Simulation summary

We ran r2SCAN+rVV10 shifted to the HSE06 gap on Sr4GeS5 (#79) and found that its refractive index n (λ → ∞) is 2.29, its ε∞ is 5.25, its optical constant n at 589 nm is 2.42, its optical birefringence (λ → ∞) is 0.060, its Δn(589 nm) is 0.074 and its constringence is 13. We ran r2SCAN+rVV10 shifted to the HSE06 gap on Ba2BiAlS5 (#62) and found that its refractive index n (λ → ∞) is 2.37, its ε∞ is 5.63, its optical constant n at 589 nm is 2.50, its optical birefringence (λ → ∞) is 0.062, its Δn(589 nm) is 0.083 and its constringence is 14. When BaCa2F7 (C2/m) is calculated with r2SCAN shifted to the HSE06 gap, the refractive index n (λ → ∞) is 2.20, the ε∞ is 4.84, the optical birefringence (λ → ∞) is 1.324, the Δn(589 nm) is 0.202, the direct optical absorption onset E_onset at 1 μm⁻¹ is 1.48 eV and the calculated optical absorption onset relative to Eg is 0.09 eV. We ran r2SCAN shifted to the HSE06 gap on TiIrBi (#216) and found that its refractive index n (λ → ∞) is 4.22, its ε∞ is 17.8, its optical constant n at 589 nm is 5.92, its direct optical absorption onset E_onset at 1 μm⁻¹ is 1.35 eV, its calculated optical absorption onset relative to Eg is 0.04 eV and its direct optical absorption onset E_onset at 10 μm⁻¹ is 2.14 eV. We ran r2SCAN+rVV10 shifted to the HSE06 gap on Rb2Li3I5 (#12) and found that its refractive index n (λ → ∞) is 1.83, its ε∞ is 3.36, its optical constant n at 589 nm is 1.88, its optical birefringence (λ → ∞) is 0.004, its Δn(589 nm) is 0.006 and its constringence is 27. We ran r2SCAN shifted to the HSE06 gap + spin-orbit coupling on Sr2UO5 (#14) and found that its refractive index n (λ → ∞) is 1.91, its ε∞ is 3.64, its optical constant n at 589 nm is 1.95, its optical birefringence (λ → ∞) is 0.084, its Δn(589 nm) is 0.085 and its constringence is 32. When Pu2NI3 (#12) is calculated with r2SCAN+rVV10 shifted to the HSE06 gap, the refractive index n (λ → ∞) is 2.59, the ε∞ is 6.73, the optical constant n at 589 nm is 2.50, the optical birefringence (λ → ∞) is 0.225, the Δn(589 nm) is 0.286 and the direct optical absorption onset E_onset at 1 μm⁻¹ is 1.40 eV. We ran r2SCAN+rVV10 shifted to the HSE06 gap on C11H16Cl2CuN4 (#2) and found that its refractive index n (λ → ∞) is 1.73, its ε∞ is 2.98, its optical constant n at 589 nm is 1.76, its optical birefringence (λ → ∞) is 0.165, its Δn(589 nm) is 0.180 and its constringence is 29. When Cs3NaAu2P2 (#6) is calculated with r2SCAN+rVV10 shifted to the HSE06 gap, the refractive index n (λ → ∞) is 2.71, the ε∞ is 7.33, the optical constant n at 589 nm is 3.34, the optical birefringence (λ → ∞) is 0.529, the Δn(589 nm) is 1.354 and the direct optical absorption onset E_onset at 1 μm⁻¹ is 1.40 eV. We ran r2SCAN shifted to the HSE06 gap on Nd3BeCrS7 (#173) and found that its refractive index n (λ → ∞) is 2.62, its ε∞ is 6.85, its optical constant n at 589 nm is 2.92, its optical birefringence (λ → ∞) is 0.042, its Δn(589 nm) is 0.109 and its direct optical absorption onset E_onset at 1 μm⁻¹ is 2.18 eV. When Ge7Si9 (#1) is calculated with r2SCAN shifted to the HSE06 gap, the refractive index n (λ → ∞) is 3.50, the ε∞ is 12.3, the optical constant n at 589 nm is 4.10, the optical birefringence (λ → ∞) is 0.003, the Δn(589 nm) is 0.016 and the direct optical absorption onset E_onset at 1 μm⁻¹ is 2.18 eV. When Tl2FePu3O12 (#12) is calculated with r2SCAN shifted to the HSE06 gap, the refractive index n (λ → ∞) is 2.41, the ε∞ is 5.79, the optical constant n at 589 nm is 2.97, the optical birefringence (λ → ∞) is 0.178, the Δn(589 nm) is 0.762 and the direct optical absorption onset E_onset at 1 μm⁻¹ is 2.12 eV.